Simulation summary

AlₓGa₁₋ₓAs (x = 0.125)/AlAs interface grown on GaAs(001); HSE06 + SOC; valence band lineup (Al₀.₁₂₅Ga₀.₈₇₅As measured from AlAs) 0.514 eV; computed Eg(Al₀.₁₂₅Ga₀.₈₇₅As) 1.439 eV; computed Eg(AlAs) 1.971 eV
AgTaO₃/Sr₀.₅Ca₀.₅Hf₀.₅Sn₀.₅O₃ interface grown on AgTaO₃(001); a dielectric-dependent hybrid + SOC; valence band lineup (AgTaO₃ measured from Sr₀.₅Ca₀.₅Hf₀.₅Sn₀.₅O₃) 1.238 eV; computed Eg(AgTaO₃) 3.324 eV; computed Eg(Sr₀.₅Ca₀.₅Hf₀.₅Sn₀.₅O₃) 7.022 eV
ZnO/Mg0.3125Zn0.6875O on Cd0.125Zn0.875O(0001); HSE06 + SOC (remark: this method failed a lab check: barrier for holes); valence band lineup (ZnO measured from Mg₀.₃₁₂₅Zn₀.₆₈₇₅O) 0.274 eV
Al0.1875Ga0.8125N/In0.375Al0.625N on In0.1875Ga0.8125N(0001); HSE06 + SOC (remark: this method failed a lab check: barrier for holes); valence band lineup (Al₀.₁₈₇₅Ga₀.₈₁₂₅N measured from In₀.₃₇₅Al₀.₆₂₅N) 0.0218 eV
In₀.₁₈₇₅Al₀.₆₂₅Ga₀.₁₈₇₅N/AlₓGa₁₋ₓN (x = 0.125) interface grown on GaN(101̄0); HSE06 + SOC (remark: this method failed a lab check: barrier for holes); valence band lineup (In₀.₁₈₇₅Al₀.₆₂₅Ga₀.₁₈₇₅N measured from Al₀.₁₂₅Ga₀.₈₇₅N) -0.208 eV
β-(AlₓGa₁₋ₓ)₂O₃ (x = 0.75)/β-(AlₓGa₁₋ₓ)₂O₃ (x = 0.625) interface grown on β-Al₀.₇₅Ga₁.₂₅O₃(2̄01); a dielectric-dependent hybrid + SOC (remark: this method failed a lab check: barrier for holes); valence band lineup (β-Al₁.₅Ga₀.₅O₃ measured from β-Al₁.₂₅Ga₀.₇₅O₃) -0.106 eV
PbTiO₃/CaSnO₃ interface grown on NdGaO₃(001); a dielectric-dependent hybrid + SOC; valence band lineup (PbTiO₃ measured from CaSnO₃) 2.01 eV; computed Eg(PbTiO₃) 2.31 eV; computed Eg(CaSnO₃) 5.32 eV
LaₓY₁₋ₓAlO₃ (x = 0.5)/AgTaₓSb₁₋ₓO₃ (x = 0.25) interface grown on La₀.₅Y₀.₅Al₀.₂₅Ga₀.₇₅O₃(001); a dielectric-dependent hybrid + SOC; valence band lineup (La₀.₅Y₀.₅AlO₃ measured from AgTa₀.₂₅Sb₀.₇₅O₃) -0.522 eV; computed Eg(La₀.₅Y₀.₅AlO₃) 6.570 eV; computed Eg(AgTa₀.₂₅Sb₀.₇₅O₃) 2.419 eV
β-In0.25Ga1.75O3/β-Al0.25In0.25Ga1.5O3 on β-Ga2O3(001); a dielectric-dependent hybrid + SOC (remark: this method failed a lab check: barrier for holes); valence band lineup (β-In₀.₂₅Ga₁.₇₅O₃ measured from β-Al₀.₂₅In₀.₂₅Ga₁.₅O₃) 0.0101 eV
In₀.₈₇₅Ga₀.₁₂₅As₀.₂₅P₀.₇₅/In₀.₂₅Al₀.₇₅P₀.₆₂₅Sb₀.₃₇₅ interface grown on InP(001); HSE06 + SOC; valence band lineup (In₀.₈₇₅Ga₀.₁₂₅As₀.₂₅P₀.₇₅ measured from In₀.₂₅Al₀.₇₅P₀.₆₂₅Sb₀.₃₇₅) -0.302 eV; computed Eg(In₀.₈₇₅Ga₀.₁₂₅As₀.₂₅P₀.₇₅) 1.134 eV; computed Eg(In₀.₂₅Al₀.₇₅P₀.₆₂₅Sb₀.₃₇₅) 1.330 eV
GaAs₀.₆₂₅P₀.₁₈₇₅Sb₀.₁₈₇₅/Ge₁₋ₓSnₓ (x = 0.125) interface grown on GaAs(110); HSE06 + SOC; valence band lineup (GaAs₀.₆₂₅P₀.₁₈₇₅Sb₀.₁₈₇₅ measured from Ge₀.₈₇₅Sn₀.₁₂₅) -0.650 eV; computed Eg(GaAs₀.₆₂₅P₀.₁₈₇₅Sb₀.₁₈₇₅) 1.22 eV; computed Eg(Ge₀.₈₇₅Sn₀.₁₂₅) 0.268 eV